DFT results

TiGeTe (P4/nmm), using the HfGeTe cell parameters by MS-PBEl => density of states N(E) averaged over approximately EF ± 0.2 eV 0.322 states/eV per atom
Mg5Cu3 (Cmmm) by DFT (PBEsol) => density of states N(E) averaged over approximately EF ± 0.2 eV 0.309 states/eV per atom
V7Al (Cmmm) by DFT (PBEsol) => density of states N(E) averaged over approximately EF ± 0.2 eV 1.255 states/eV per atom, Voigt–Reuss–Hill shear modulus 41.76 GPa, E_Hill 116.4 GPa, Poisson's ratio (Voigt–Reuss–Hill average) 0.394, longitudinal sound speed in the polycrystalline material 6.271 km s⁻¹, shear sound speed (polycrystalline) 2.627 km s⁻¹
Sc2PdCuAl4 (Amm2) by optB86b-vdW => density of states N(E) averaged over approximately EF ± 0.2 eV 0.324 states/eV per atom
Cu3Sn (Pm-3m) by HSE06 hybrid DFT (remark: doubtful: the k-mesh, or the interpolation on it, may be too coarse) => density of states N(E) averaged over approximately EF ± 0.2 eV 0.232 states/eV per atom, ⟨vF⟩ 13.41 10⁵ m/s
TiMnFe4 (F-43m), +1.12% [001]/[110] shear strain by MS0 (remark: doubtful) => density of states N(E) averaged over approximately EF ± 0.2 eV 0.531 states/eV per atom, electron spin polarization in an energy window around EF 10.25 %, maximum atom-resolved spin moment 3.614 μB
RuNi2Pt2Pd (P4/mmm) by WC => density of states N(E) averaged over approximately EF ± 0.2 eV 1.532 states/eV per atom, electron spin polarization in an energy window around EF -37.23 %, maximum atom-resolved spin moment 0.547 μB
Sn2SiGe2 (R3m), -1.2% equibiaxial strain in (0001) by TM => density of states N(E) averaged over approximately EF ± 0.2 eV 0.124 states/eV per atom
V5Ru3 (P4/mmm) by rVV10 => density of states N(E) averaged over approximately EF ± 0.2 eV 1.150 states/eV per atom
ZrPd3Si2 (P6/mmm) by BEEF-vdW => density of states N(E) averaged over approximately EF ± 0.2 eV 1.069 states/eV per atom
Rh2CoNi (C2/m) by r2SCAN meta-GGA => density of states N(E) averaged over approximately EF ± 0.2 eV 0.940 states/eV per atom, ⟨vF⟩ 3.970 10⁵ m/s, electron spin polarization in an energy window around EF -48.26 %, maximum atom-resolved spin moment 2.211 μB
α-Sn (Fd-3m), under an applied pressure of 0.5 GPa by r2SCAN meta-GGA => density of states N(E) averaged over approximately EF ± 0.2 eV 0.027 states/eV per atom
Nb3VMo4 (P4/mmm) by DFT (PBEsol) => density of states N(E) averaged over approximately EF ± 0.2 eV 0.609 states/eV per atom, Voigt–Reuss–Hill shear modulus 80.57 GPa, E_Hill 216.8 GPa, single-crystal elastic constant C11 407.5 GPa, single-crystal elastic constant C12 144.8 GPa, single-crystal elastic constant C13 146.4 GPa
Pb3Hg2S4Te (R3m), at 2 GPa by DFT-LDA => density of states N(E) averaged over approximately EF ± 0.2 eV 0.122 states/eV per atom
BaHgIn (P63/mmc) by SCAN (remark: doubtful) => density of states N(E) averaged over approximately EF ± 0.2 eV 0.623 states/eV per atom
MgSn3 (Pm-3m) by vdW-DF3-opt2 (remark: doubtful) => density of states N(E) averaged over approximately EF ± 0.2 eV 0.539 states/eV per atom, ⟨vF⟩ 7.740 10⁵ m/s
HfZr2Cu (P4/mmm), +1.6% equibiaxial strain in (001) by DFT-LDA => density of states N(E) averaged over approximately EF ± 0.2 eV 0.873 states/eV per atom, ⟨vF⟩ 3.077 10⁵ m/s, strain energy 3.882 meV/atom, mean in-plane stress σ∥ (positive = tensile) 1.934 GPa
L12 Pt3Ga, +2.25% [110]/[001] shear strain by r2SCAN meta-GGA => density of states N(E) averaged over approximately EF ± 0.2 eV 0.635 states/eV per atom, ⟨vF⟩ 3.648 10⁵ m/s, strain energy 2.480 meV/atom, shear stress 2.331 GPa
SnCN2 (P63/mmc) by LAK => density of states N(E) averaged over approximately EF ± 0.2 eV 0.046 states/eV per atom
PbHg4Te3Se2 (C2/m) by PBEsol+D3(BJ) => density of states N(E) averaged over approximately EF ± 0.2 eV 0.440 states/eV per atom
HfTiSi (P4/nmm) by DFT (PBEsol) => density of states N(E) averaged over approximately EF ± 0.2 eV 0.817 states/eV per atom
CoPt2Ni3 (P-3m1), (10-10) surface, 4.6 Å film by HSE06 hybrid DFT => density of states N(E) averaged over approximately EF ± 0.2 eV 0.374 states/eV per atom, electron spin polarization in an energy window around EF -25.76 %
TaRuCo (P63/mmc), -1.5% axial strain in the [0001] direction by DFT (PBEsol) => density of states N(E) averaged over approximately EF ± 0.2 eV 0.651 states/eV per atom, strain energy 3.932 meV/atom, applied uniaxial stress (σ > 0 for tension) -6.429 GPa
NaRuS3 (R-3) by WC => density of states N(E) averaged over approximately EF ± 0.2 eV 0.365 states/eV per atom
ScRhPt2 (P4/mmm), +1% axial strain in the [100] direction by OFR2 => density of states N(E) averaged over approximately EF ± 0.2 eV 0.832 states/eV per atom, ⟨vF⟩ 4.265 10⁵ m/s, strain energy 1.030 meV/atom, applied uniaxial stress (σ > 0 for tension) 2.172 GPa
L10 TiGa by r2SCAN meta-GGA => density of states N(E) averaged over approximately EF ± 0.2 eV 0.622 states/eV per atom, ⟨vF⟩ 4.674 10⁵ m/s
Mg2Sc2Ti (I4/mmm), +2.25% [001]/[110] shear strain by BLYP => density of states N(E) averaged over approximately EF ± 0.2 eV 0.888 states/eV per atom
TiSe (Pnma) by r²SCAN+SOC => density of states N(E) averaged over approximately EF ± 0.2 eV 0.527 states/eV per atom
Ti4C2SbTe (P-6m2) by r2SCAN meta-GGA (remark: doubtful: the average over energy may be far from the value at the Fermi level itself, and can even change the other way) => density of states N(E) averaged over approximately EF ± 0.2 eV 0.547 states/eV per atom
NbVN2 (Pmm2), +1.5% uniaxial deformation along [010], cell otherwise fixed by TPSS => density of states N(E) averaged over approximately EF ± 0.2 eV 0.128 states/eV per atom
Sc5C (R-3m) by DFT (PBEsol) => density of states N(E) averaged over approximately EF ± 0.2 eV 1.377 states/eV per atom
Sc3As2S (P-3m1) by DFT (PBEsol) => density of states N(E) averaged over approximately EF ± 0.2 eV 0.297 states/eV per atom, Voigt–Reuss–Hill shear modulus 63.55 GPa, E_Hill 156.2 GPa, single-crystal elastic constant C11 175.1 GPa, single-crystal elastic constant C12 48.23 GPa, single-crystal elastic constant C13 64.80 GPa